Calculated properties

Crystal  Symmetry  Method  Result
Ti₅GeSb₂  I4/mcm  DFT-r2SCAN  rms displacement along one axis at 298 K (Ti) 0.074 Å; rms displacement along one axis at 298 K (Ge) 0.070 Å; rms displacement along one axis at 298 K (Sb) 0.072 Å
V₃AsTe₃  P6₃/m  DFT-r2SCAN  rms displacement along one axis at 298 K (V) 0.082 Å; rms displacement along one axis at 298 K (As) 0.083 Å; rms displacement along one axis at 298 K (Te) 0.083 Å
Mg₁₄ZnCoO₁₆  P4/mmm  r2SCAN+U  rms displacement along one axis at 298 K (Mg) 0.064 Å; rms displacement along one axis at 298 K (Zn) 0.067 Å; rms displacement along one axis at 298 K (Co) 0.060 Å; rms displacement along one axis at 298 K (O) 0.064 Å
BaSrSiS4  P21/m  r2SCAN+rVV10  rms displacement along one axis at 298 K (Ba) 0.116 Å; rms displacement along one axis at 298 K (Sr) 0.128 Å; rms displacement along one axis at 298 K (Si) 0.102 Å; rms displacement along one axis at 298 K (S) 0.127 Å
C₂H₁₂ClNNa₂O₈P₂  P2₁/m  r2SCAN+rVV10  rms displacement along one axis at 298 K (Na) 0.135 Å; rms displacement along one axis at 298 K (C) 0.127 Å; rms displacement along one axis at 298 K (P) 0.104 Å; rms displacement along one axis at 298 K (O) 0.133 Å; rms displacement along one axis at 298 K (N) 0.120 Å; rms displacement along one axis at 298 K (H) 0.194 Å
cubic perovskite RbVF₃  -  r2SCAN+U  rms displacement along one axis at 298 K (Rb) 0.107 Å; rms displacement along one axis at 298 K (V) 0.070 Å; rms displacement along one axis at 298 K (F) 0.111 Å
Gd3BiO7  Cmcm  DFT-r2SCAN  rms displacement along one axis at 298 K (Gd) 0.072 Å; rms displacement along one axis at 298 K (Bi) 0.055 Å; rms displacement along one axis at 298 K (O) 0.086 Å
In₆WO₁₂  R3̄  DFT-r2SCAN  rms displacement along one axis at 298 K (In) 0.071 Å; rms displacement along one axis at 298 K (W) 0.059 Å; rms displacement along one axis at 298 K (O) 0.084 Å
TaVO₅  P2₁/c  DFT-r2SCAN  rms displacement along one axis at 298 K (Ta) 0.072 Å; rms displacement along one axis at 298 K (V) 0.071 Å; rms displacement along one axis at 298 K (O) 0.123 Å
FeInF₆  R3̄  r2SCAN+U  rms displacement along one axis at 298 K (Fe) 0.085 Å; rms displacement along one axis at 298 K (In) 0.086 Å; rms displacement along one axis at 298 K (F) 0.120 Å
CaCd₂  Imma  DFT-r2SCAN  rms displacement along one axis at 298 K (Ca) 0.124 Å; rms displacement along one axis at 298 K (Cd) 0.126 Å
Ba₂CuSi₂O₇  P4̄2₁m  DFT-r2SCAN  rms displacement along one axis at 298 K (Ba) 0.091 Å; rms displacement along one axis at 298 K (Cu) 0.088 Å; rms displacement along one axis at 298 K (Si) 0.073 Å; rms displacement along one axis at 298 K (O) 0.101 Å